Calculated properties

We ran HSE06 with spin–orbit coupling on holes in Ga₂Cu₂SeS₃ (space group No. 5) and found that its largest ratio of power factor to scattering time at 300 K with a thermopower of at least 100 μV/K in magnitude is 13 ×10¹⁰ W/(m K² s).
When holes in SrTa2N4 (space group Cmcm) is calculated with HSE06 with spin–orbit coupling, the highest power factor normalised by the relaxation time at 300 K is 18 ×10¹⁰ W/(m K² s), the highest power factor normalised by the relaxation time at 600 K is 40 ×10¹⁰ W/(m K² s) and the highest power factor normalised by the relaxation time at 900 K is 53 ×10¹⁰ W/(m K² s).
When holes in rock-salt barium telluride (space group No. 225) is calculated with HSE06 with spin–orbit coupling, the highest power factor normalised by the relaxation time at 300 K is 6.4 ×10¹⁰ W/(m K² s), the highest power factor normalised by the relaxation time at 600 K is 25 ×10¹⁰ W/(m K² s) and the highest power factor normalised by the relaxation time at 900 K is 48 ×10¹⁰ W/(m K² s).
When holes in Zn7P10 (space group Fdd2) is calculated with HSE06 with spin–orbit coupling, the highest power factor normalised by the relaxation time at 300 K is 8.3 ×10¹⁰ W/(m K² s), the highest power factor normalised by the relaxation time at 600 K is 18 ×10¹⁰ W/(m K² s) and the highest power factor normalised by the relaxation time at 900 K is 25 ×10¹⁰ W/(m K² s).
We ran HSE06 with spin–orbit coupling on electrons in SrP₃ (space group No. 12) and found that its highest power factor normalised by the relaxation time at 300 K is 4.7 ×10¹⁰ W/(m K² s), its highest power factor normalised by the relaxation time at 600 K is 18 ×10¹⁰ W/(m K² s) and its highest power factor normalised by the relaxation time at 900 K is 37 ×10¹⁰ W/(m K² s).
When electrons in NaAlF4 (space group Cmcm) is calculated with r2SCAN with spin–orbit coupling, the highest power factor normalised by the relaxation time at 300 K is 3.2 ×10¹⁰ W/(m K² s), the highest power factor normalised by the relaxation time at 600 K is 9.0 ×10¹⁰ W/(m K² s) and the highest power factor normalised by the relaxation time at 900 K is 16 ×10¹⁰ W/(m K² s).
We ran r2SCAN with spin–orbit coupling on electrons in Sr4N2S (space group Cmcm) (remark: The undoped crystal's own electrons and holes change the coefficient by 10 μV/K or more up to 10¹⁸ per cm³ at 900 K, and the second set's often at heavier doping and lower temperature too. Those values hang on the gap, and on giving electrons and holes the same relaxation time. r2SCAN usually makes a gap too narrow. HSE06 gives these bands a gap of 1.32 eV) and found that its highest power factor normalised by the relaxation time at 300 K is 2.2 ×10¹⁰ W/(m K² s), its highest power factor normalised by the relaxation time at 600 K is 5.9 ×10¹⁰ W/(m K² s) and its highest power factor normalised by the relaxation time at 900 K is 9.9 ×10¹⁰ W/(m K² s).
When electrons in ThCN (space group No. 12) is calculated with HSE06 with spin–orbit coupling, the highest power factor normalised by the relaxation time at 300 K is 16 ×10¹⁰ W/(m K² s), the highest power factor normalised by the relaxation time at 600 K is 28 ×10¹⁰ W/(m K² s) and the highest power factor normalised by the relaxation time at 900 K is 40 ×10¹⁰ W/(m K² s).
We ran r2SCAN with spin–orbit coupling on electrons in Ca3Mg2Cu2As4 (space group P-3m1) (remark: The undoped crystal's own electrons and holes change the coefficient by 10 μV/K or more up to 10¹⁸ per cm³ at 600 K and up to 10¹⁹ at 900 K, and the second set's often at heavier doping and lower temperature too. Those values, of which some even have their sign reversed, hang on the gap, and on giving electrons and holes the same relaxation time. r2SCAN usually makes a gap too narrow. HSE06 gives these bands a gap of 0.87 eV) and found that its highest power factor normalised by the relaxation time at 300 K is 13 ×10¹⁰ W/(m K² s), its highest power factor normalised by the relaxation time at 600 K is 42 ×10¹⁰ W/(m K² s) and its highest power factor normalised by the relaxation time at 900 K is 75 ×10¹⁰ W/(m K² s).
When electrons in GaNi₂Zr₂Sb (space group No. 122) is calculated with r2SCAN with spin–orbit coupling (remark: The undoped crystal's own electrons and holes change the coefficient by 10 μV/K or more up to 10¹⁸ per cm³ at 600 K and up to 10¹⁹ at 900 K, and the second set's often at heavier doping and lower temperature too. Those values hang on the gap, and on giving electrons and holes the same relaxation time. HSE06 gives these bands a gap of 0.71 eV), the highest power factor normalised by the relaxation time at 300 K is 16 ×10¹⁰ W/(m K² s), the highest power factor normalised by the relaxation time at 600 K is 38 ×10¹⁰ W/(m K² s) and the highest power factor normalised by the relaxation time at 900 K is 64 ×10¹⁰ W/(m K² s).
When holes in BeCd₂O₃ (space group No. 36) is calculated with r2SCAN with spin–orbit coupling (remark: The undoped crystal's own electrons and holes change the coefficient by 10 μV/K or more up to 10¹⁸ per cm³ at 900 K, and the second set's often at heavier doping and lower temperature too. Those values hang on the gap, and on giving electrons and holes the same relaxation time. r2SCAN usually makes a gap too narrow. HSE06 gives these bands a gap of 2.15 eV), the highest power factor normalised by the relaxation time at 300 K is 24 ×10¹⁰ W/(m K² s), the highest power factor normalised by the relaxation time at 600 K is 48 ×10¹⁰ W/(m K² s) and the highest power factor normalised by the relaxation time at 900 K is 61 ×10¹⁰ W/(m K² s).
When holes in Ag2MgSnTe4 (space group I-42m) is calculated with HSE06 with spin–orbit coupling, the highest power factor normalised by the relaxation time at 300 K is 5.5 ×10¹⁰ W/(m K² s), the highest power factor normalised by the relaxation time at 600 K is 20 ×10¹⁰ W/(m K² s) and the highest power factor normalised by the relaxation time at 900 K is 40 ×10¹⁰ W/(m K² s).
When electrons in InGeS3 (space group C2/m) is calculated with HSE06 with spin–orbit coupling, the highest power factor normalised by the relaxation time at 300 K is 8.4 ×10¹⁰ W/(m K² s), the highest power factor normalised by the relaxation time at 600 K is 23 ×10¹⁰ W/(m K² s) and the highest power factor normalised by the relaxation time at 900 K is 37 ×10¹⁰ W/(m K² s).
When electrons in ZnMgSe₂ (space group No. 156) is calculated with r2SCAN with spin–orbit coupling, the largest ratio of power factor to scattering time at 300 K with a thermopower of at least 100 μV/K in magnitude is 1.5 ×10¹⁰ W/(m K² s) and the largest ratio of power factor to scattering time at 600 K with a thermopower of at least 100 μV/K in magnitude is 4.2 ×10¹⁰ W/(m K² s).
We ran r2SCAN with spin–orbit coupling on holes in AgLuSi (space group No. 189) (remark: The undoped crystal's own electrons and holes change the coefficient by 10 μV/K or more up to 10²¹ per cm³ at 300 K, up to 10²¹ at 600 K and up to 10²¹ at 900 K, and the second set's often at heavier doping and lower temperature too. Those values, of which some even have their sign reversed, hang on the overlap, and on giving electrons and holes the same relaxation time. r2SCAN can close a real gap. HSE06 gives these bands no gap) and found that its highest power factor normalised by the relaxation time at 300 K is 2.5 ×10¹⁰ W/(m K² s), its highest power factor normalised by the relaxation time at 600 K is 7.1 ×10¹⁰ W/(m K² s) and its highest power factor normalised by the relaxation time at 900 K is 12 ×10¹⁰ W/(m K² s).
When electrons in DyBa₂SbO₆ (space group No. 225) is calculated with HSE06, the highest power factor normalised by the relaxation time at 300 K is 5.7 ×10¹⁰ W/(m K² s), the highest power factor normalised by the relaxation time at 600 K is 20 ×10¹⁰ W/(m K² s) and the highest power factor normalised by the relaxation time at 900 K is 41 ×10¹⁰ W/(m K² s).
We ran r2SCAN with spin–orbit coupling on electrons in ZrHf₃Sr₄O₁₂ (space group No. 2) and found that its largest ratio of power factor to scattering time at 300 K with a thermopower of at least 100 μV/K in magnitude is 8.9 ×10¹⁰ W/(m K² s).
When holes in stillwellite-type lead borophosphate is calculated with HSE06 with spin–orbit coupling, the highest power factor normalised by the relaxation time at 300 K is 15 ×10¹⁰ W/(m K² s), the highest power factor normalised by the relaxation time at 600 K is 20 ×10¹⁰ W/(m K² s) and the highest power factor normalised by the relaxation time at 900 K is 23 ×10¹⁰ W/(m K² s).
When electrons in ScAgBaSe₂S (space group No. 63) is calculated with r2SCAN with spin–orbit coupling, the largest ratio of power factor to scattering time at 300 K with a thermopower of at least 100 μV/K in magnitude is 5.0 ×10¹⁰ W/(m K² s).
When electrons in Rb6OBr4 (space group R-3c) is calculated with r2SCAN with spin–orbit coupling, the highest power factor normalised by the relaxation time at 300 K is 2.6 ×10¹⁰ W/(m K² s), the highest power factor normalised by the relaxation time at 600 K is 7.1 ×10¹⁰ W/(m K² s) and the highest power factor normalised by the relaxation time at 900 K is 13 ×10¹⁰ W/(m K² s).
We ran HSE06 on holes in Bi₂HoO₄Cl (space group No. 123) and found that its highest power factor normalised by the relaxation time at 300 K is 10 ×10¹⁰ W/(m K² s), its highest power factor normalised by the relaxation time at 600 K is 32 ×10¹⁰ W/(m K² s) and its highest power factor normalised by the relaxation time at 900 K is 49 ×10¹⁰ W/(m K² s).
When holes in Pt₄BaAs₆ (space group No. 15) is calculated with HSE06 with spin–orbit coupling, the largest ratio of power factor to scattering time at 300 K with a thermopower of at least 100 μV/K in magnitude is 12 ×10¹⁰ W/(m K² s).
When electrons in η-Cr₃Nb₃C is calculated with r2SCAN with spin–orbit coupling (remark: The undoped crystal's own electrons and holes change the coefficient by 10 μV/K or more up to 10²¹ per cm³ at 300 K, up to 10²¹ at 600 K and up to 10²¹ at 900 K, and the second set's often at heavier doping and lower temperature too. Those values hang on the overlap, and on giving electrons and holes the same relaxation time. r2SCAN can close a real gap. HSE06 gives these bands no gap), the highest power factor normalised by the relaxation time at 300 K is 5.1 ×10¹⁰ W/(m K² s), the highest power factor normalised by the relaxation time at 600 K is 4.3 ×10¹⁰ W/(m K² s) and the highest power factor normalised by the relaxation time at 900 K is 2.7 ×10¹⁰ W/(m K² s).
When electrons in Ta3S5 (space group P1) is calculated with r2SCAN with spin–orbit coupling (remark: The undoped crystal's own electrons and holes change the coefficient by 10 μV/K or more up to 10²⁰ per cm³ at 300 K, up to 10²¹ at 600 K and up to 10²¹ at 900 K, and the second set's often at heavier doping and lower temperature too. Those values, of which some even have their sign reversed, hang on the overlap, and on giving electrons and holes the same relaxation time. r2SCAN can close a real gap. HSE06 gives these bands no gap), the highest power factor normalised by the relaxation time at 300 K is 5.1 ×10¹⁰ W/(m K² s), the highest power factor normalised by the relaxation time at 600 K is 6.8 ×10¹⁰ W/(m K² s) and the highest power factor normalised by the relaxation time at 900 K is 3.6 ×10¹⁰ W/(m K² s).